Computed values

We ran r2SCAN+D4 on As2Te3 in R-3c, #167 and found that its volume of the unit cell (hexagonal axes) is 894.6 Å³ and its number of atoms in the cell is 30.

We ran r²SCAN on CoBeSi in Pnma, #62 and found that its volume of the unit cell is 130.0 Å³ and its number of formula units Z is 4.

When La24AcAs23 in I422 is calculated with r2SCAN+rVV10, the volume of the unit cell is 2566 Å³ and the number of formula units Z is 2.

When CaAg4Au4 in I4/mmm, #139 is calculated with r²SCAN, the volume of the unit cell is 331.0 Å³ and the number of formula units Z is 2.

We ran PBEsol on BeMn3Se4 in Cm, #8 and found that its volume of the unit cell (Z = 2) is 339.6 Å³ and its volume per atom is 21.22 Å³.

We ran r²SCAN on Pb2CdZnSe4 in P3m1 and found that its volume of the unit cell is 252.6 Å³ and its number of formula units Z is 1.

We ran r2SCAN+U on KCr2F6 in I-4m2, #119 and found that its volume of the unit cell is 254.3 Å³, its number of atoms in the cell is 18 and its volume per atom is 14.13 Å³.

We ran HSE06 on Rb2VMnF6 in Fm-3m and found that its volume of the unit cell (Z = 4) is 604.8 Å³.

When In3Ag5 in Amm2, #38 is calculated with LDA, the volume of the unit cell (Z = 2) is 286.1 Å³.

When Ga3BP4 in P-43m, #215 is calculated with SevenNet-0 (machine-learned potential), the volume of the unit cell is 144.8 Å³ and the number of atoms in the cell is 8.

We ran HSE06 on LaNi4Ge in Cmmm, #65 and found that its volume of the unit cell (Z = 2) is 174.3 Å³ and its volume per atom is 14.53 Å³.

We ran r2SCAN+SOC on YNbP2 in R-3m, #166 and found that its volume of the unit cell (hexagonal axes) is 227.7 Å³, its number of formula units Z is 3 and its volume per atom is 18.97 Å³.

We ran PBEsol on Cr2Ir2C in C2/m and found that its volume of the unit cell (10 atoms) is 111.6 Å³.

We ran PBE on W4CS in I-4m2, #119 and found that its volume of the unit cell (Z = 2) is 169.2 Å³.

We ran MS2 on In3As2Sb in I-4m2, #119 and found that its volume of the unit cell (Z = 2) is 362.7 Å³.

When Ca3Al2O6 in I4/mmm, #139 is calculated with HSE06, the volume of the unit cell is 252.6 Å³ and the number of atoms in the cell is 22.